{"formula": "Ga4AlN5", "sg": "R3m", "xc": "DFT-PBEsol", "volume of the conventional unit cell (hexagonal axes) [Å³]": 335.9, "number of atoms in the cell": 30}
{"formula": "VInF₃", "sg": "No. 148", "xc": "r2SCAN+U", "volume of the conventional unit cell (hexagonal axes, 30 atoms) [Å³]": 528.0, "volume per atom [Å³]": 17.60}
{"formula": "Li₂NaAs", "sg": "No. 62", "xc": "DFT-r2SCAN", "volume of the conventional unit cell (16 atoms) [Å³]": 312.8, "volume per atom [Å³]": 19.55}
{"formula": "ordered InP₀.₅As₀.₅", "sg": "No. 156", "xc": "DFT-r2SCAN", "volume of the conventional unit cell (8 atoms) [Å³]": 216.7}
{"formula": "W₂HfTa₂C₅", "sg": "No. 12", "xc": "DFT-PBEsol", "volume of the conventional unit cell [Å³]": 217.8, "number of formula units Z": 2, "volume per atom [Å³]": 10.89}
{"formula": "PtIBr", "sg": "No. 7", "xc": "r2SCAN+D4", "volume of the conventional unit cell (Z = 2) [Å³]": 174.4}
{"formula": "ordered Cd₀.₂₅Zn₀.₇₅S₀.₅Se₀.₅", "sg": "No. 8", "xc": "DFT-r2SCAN", "volume of the conventional unit cell (16 atoms) [Å³]": 360.1}
{"formula": "Al₆Ir₅CoTa₄", "sg": "No. 121", "xc": "PET-OMat-S (machine-learned potential)", "volume of the conventional unit cell (32 atoms) [Å³]": 486.8}
{"formula": "TaIr2Au", "sg": "Immm", "xc": "GAM", "volume of the conventional unit cell (Z = 2) [Å³]": 126.8}
{"formula": "CuSr₂", "sg": "No. 58", "xc": "DFT-PBEsol", "volume of the conventional unit cell [Å³]": 228.9, "number of formula units Z": 2}
{"formula": "GaLi₃O₃", "sg": "No. 221", "xc": "r2SCAN+rVV10", "volume of the conventional unit cell [Å³]": 63.07, "number of atoms in the cell": 7, "volume per atom [Å³]": 9.010}
{"formula": "CNSOF₅", "sg": "No. 62", "xc": "r2SCAN+rVV10", "volume of the conventional unit cell [Å³]": 460.8, "number of atoms in the cell": 36}
{"formula": "ordered Hf₀.₅Ti₀.₅O₂", "sg": "No. 31", "xc": "DFT-r2SCAN", "volume of the conventional unit cell (12 atoms) [Å³]": 153.0}
{"formula": "Fe2Co3Ni4", "sg": "C2/m", "xc": "DFT-PBEsol", "volume of the conventional unit cell [Å³]": 190.4, "number of atoms in the cell": 18, "volume per atom [Å³]": 10.58}
{"formula": "NbTiGe₄", "sg": "No. 22", "xc": "DFT (LDA)", "volume of the conventional unit cell [Å³]": 367.5, "number of formula units Z": 4}
{"formula": "Al₄Sr", "sg": "No. 139", "xc": "DFT-PBEsol", "volume of the conventional unit cell [Å³]": 217.6, "number of formula units Z": 2}
{"formula": "SnZn₅Y₆", "sg": "No. 65", "xc": "DFT-r2SCAN", "volume of the conventional unit cell (Z = 2) [Å³]": 560.4}
{"formula": "ordered HfS₀.₅SeTe₀.₅", "sg": "No. 156", "xc": "r2SCAN+D3(BJ)", "volume of the conventional unit cell [Å³]": 154.8, "number of atoms in the cell": 6, "volume per atom [Å³]": 25.81}
{"formula": "LiF", "sg": "No. 223", "xc": "DFT-r2SCAN", "volume of the conventional unit cell (Z = 6) [Å³]": 145.8}
{"formula": "Co₂Mg₃O₇", "sg": "No. 13", "xc": "DFT-r2SCAN", "volume of the conventional unit cell (Z = 2) [Å³]": 226.8}
{"formula": "CdSO₄", "sg": "No. 82", "xc": "MACE-MPA-0 (machine-learned potential)", "volume of the conventional unit cell (12 atoms) [Å³]": 227.8}
{"formula": "Ge₂Bi₂Se₂Te₃", "sg": "No. 8", "xc": "DFT-PBEsol", "volume of the conventional unit cell [Å³]": 529.3, "number of atoms in the cell": 18, "volume per atom [Å³]": 29.41}
{"formula": "ScAuMgO₃", "sg": "No. 166", "xc": "DFT-r2SCAN", "volume of the conventional unit cell (hexagonal axes, Z = 6) [Å³]": 471.6}
{"formula": "ordered Si₀.₃₇₅Ge₀.₆₂₅", "sg": "No. 38", "xc": "PET-MAD-S 1.6 (machine-learned potential)", "volume of the conventional unit cell (16 atoms) [Å³]": 367.7}